r2SCAN+rVV10, from the Fermi surface predicts that In$_5$Bi$_3$ in No. 140 has an average unscreened plasma frequency of 4.13 eV.
r2SCAN with HSE06 band edges gives O on F's site in ZnAu2F8 in P21/c (site 4e at 0.07 0.1 0.19) an acceptor ionization energy (0/-1) of 3.16 eV and an E$_c$ − ε(0/-1) of 0.76 eV.
r2SCAN+U+rVV10 predicts that BiCu3O2(SeO3)2I in Pmmn has a spin splitting between the valence band edges of 0.03 eV and an E$_{CBM}$(opposite spin) − E$_{CBM}$ of 1.95 eV.
r2SCAN+rVV10 predicts that CdIn2SnBr6 in P4mm has an E$_{hull}$ of 99 meV per atom, an E$_{coh}$ per atom of 2.67 eV per atom, a ρ of 4.39 g/cc and a ΔE$_f$ with SOC of -0.758 eV per atom.
HSE06 predicts that VO(AsO$_4$) in No. 85 has a calculated E$_g$^dir of 3.89 eV and a calculated band gap with SOC of 3.81 eV.
r2SCAN predicts that Bi$_2$InO$_5$ in No. 62 has an electronic density of states N(E$_F$) with SO coupling of 0.18 per eV per atom.
r2SCAN predicts that CaMg5Pt2 in Immm has a G of 24.2 GPa, a Young's modulus of 63.2 GPa, a transverse contraction ratio of 0.31, a ρ of 5.30 g/cc, a bulk modulus of 54.0 GPa and a universal elastic anisotropy (A$_U$) of 1.0.
r2SCAN+rVV10 gives a neutral vacancy on the indium sublattice in AgMn$_2$InTe$_4$ in No. 121 (In-rich) a formation energy before geometry optimization of 3.76 eV and a ΔM$_{tot}$ of 2.9 μB.